Computed values

Within r2SCAN+U, rhombohedral Cu$_{11}$Mn$_{13}$O$_{32}$ (space group R3) is found to have a unit cell volume (hexagonal axes) of 1725 Å³ and a number of atoms in the cell of 168.

Within SevenNet-0 (machine-learned potential), Ca2IrO4 (space group P4/mmm) is found to have a unit cell volume of 100.7 Å³ and a number of formula units Z of 1.

tetragonal YAu$_2$Si$_2$ (space group I4/mmm) was studied in DFT (PBEsol), where its cell volume (Z = 2) equals 179.9 Å³ and its volume per atom equals 17.99 Å³.

Within r2SCAN meta-GGA, YCo9Si4 (space group I4/mcm) is found to have a volume of the unit cell (56 atoms) of 674.8 Å³.

trigonal ordered Ge$_{0.25}$Si$_{0.75}$ (space group P3m1) was studied in GFN1-xTB (tight binding), where its conventional cell volume equals 90.23 Å³ and its number of atoms in the cell equals 4.

triclinic Sr$_2$P$_4$O$_{12}$·6H$_2$O (space group P$\bar{1}$) was studied in r2SCAN+rVV10, where its unit-cell volume equals 367.9 Å³ and its number of atoms in the cell equals 36.

ZrIr2Co (space group P4/mmm) was studied in HSE06 hybrid DFT, where its cell volume V (Z = 1) equals 57.73 Å³.

orthorhombic MgCdSe$_2$ (space group Amm2) was studied in DFT (PBEsol), where its volume of the conventional unit cell equals 449.9 Å³ and its number of formula units Z equals 4.

Within r2SCAN meta-GGA, monoclinic TiIn$_2$Ge (space group Pc) is found to have a cell volume V (Z = 20) of 1721 Å³.

Within DFT-LDA, rhombohedral B$_2$AsSb (space group R3m) is found to have a cell volume (hexagonal axes) of 184.4 Å³ and a number of formula units Z of 3.

cubic TbBiF$_6$ (space group Fm$\bar{3}$m) was studied in r2SCAN meta-GGA, where its conventional cell volume equals 708.8 Å³ and its number of atoms in the cell equals 32.

Within r2SCAN meta-GGA, monoclinic FeCo$_4$Al (space group C2/m) is found to have a volume of the unit cell of 137.0 Å³ and a number of atoms in the cell of 12.